Simulation summary

Crystal, Symmetry, Method, Vibrational entropy (50 K) [J/(mol K)], Vibrational entropy (100 K) [J/(mol K)], Vibrational entropy (200 K) [J/(mol K)], Vibrational entropy (298 K) [J/(mol K)], Vibrational entropy (600 K) [J/(mol K)], Vibrational entropy (1000 K) [J/(mol K)]
rhombohedral Ba7IrB6O18, R-3, r2SCAN meta-GGA, 80, 227, 490, 691, 1130, 1504
tetragonal Eu2RbBr5, I4/mcm, r2SCAN+rVV10, 76.8, 179.2, 307.2, 384.8, 522.4, 624.8
Rb2CrF6, Fm-3m, r2SCAN+U, 45.0, 109.8, 208.8, 280.8, 424.8, 536.4
BaNb7O9, P4/mmm, r2SCAN meta-GGA, 17, 78, 223, 347, 609, 818